DFT results

[r2SCAN meta-GGA] germanium (P43212): strongest infrared line wavenumber = 137 cm^-1, highest infrared intensity among the vibrational modes = 7.63 km/mol, sum of IR intensities = 14.0 km/mol, highest polar LO phonon frequency = 274 cm^-1 [experiment: Ge (cubic, Fd-3m): zone-centre LO phonon = 300 cm⁻¹]
[r2SCAN meta-GGA] Ag2Au5Al3 (C2/c): V/N = 16.9 Å^3/atom
[r2SCAN + SOC] Na2C6O4Br2·4H2O (P-1): relaxation-time-normalized electrical conductivity of the undoped crystal at 900 K = 0.00053 ×10¹⁸ per Ω m s
[r2SCAN meta-GGA] LaEr3S6 (P21/m), temperature: 600 K: κ_lat (a axis) = 1.4 W m-1 K-1, lattice thermal conductivity along the b axis = 2.2 W m-1 K-1, c-axis lattice thermal conductivity = 1.8 W m-1 K-1